C10H21Br2N3 [P21] by r2SCAN+rVV10 => slope of E_g versus pressure 72.3 meV/GPa, computed band-gap deformation potential dE_g/d ln V -0.79 eV, computed derivative of the smallest direct gap with respect to ln V -0.86 eV, bulk modulus 11.0 GPa
orthorhombic Ag3B5O9 [P2_12_12_1] by r2SCAN => slope of E_g versus pressure 21.8 meV/GPa, computed band-gap deformation potential dE_g/d ln V -1.74 eV, computed derivative of the smallest direct gap with respect to ln V -1.59 eV, bulk modulus 79.7 GPa
KMnCl3 [P4/mbm] by r2SCAN+U => slope of E_g versus pressure -28.4 meV/GPa, computed band-gap deformation potential dE_g/d ln V 0.97 eV, computed derivative of the smallest direct gap with respect to ln V 1.51 eV, logarithmic volume derivative of the magnetic moment 0.09, bulk modulus 34.2 GPa
monoclinic WVBaO6 [C2] by r2SCAN+U => slope of E_g versus pressure -10.8 meV/GPa, computed band-gap deformation potential dE_g/d ln V 0.95 eV, computed derivative of the smallest direct gap with respect to ln V 0.79 eV, logarithmic volume derivative of the magnetic moment 0.22, bulk modulus 87.8 GPa
trigonal ZnCuYAs2 [P3m1] by r2SCAN => slope of E_g versus pressure -23.5 meV/GPa, computed band-gap deformation potential dE_g/d ln V 2.04 eV, computed derivative of the smallest direct gap with respect to ln V -1.45 eV, bulk modulus 86.8 GPa
triclinic La2Te4SO14 [P-1] by r2SCAN => slope of E_g versus pressure 19.2 meV/GPa, computed band-gap deformation potential dE_g/d ln V -0.76 eV, bulk modulus 39.8 GPa
orthorhombic ZnSiAsP [I2_12_12_1] by r2SCAN => slope of E_g versus pressure -21.2 meV/GPa, computed band-gap deformation potential dE_g/d ln V 1.80 eV, computed derivative of the smallest direct gap with respect to ln V 2.02 eV, bulk modulus 84.9 GPa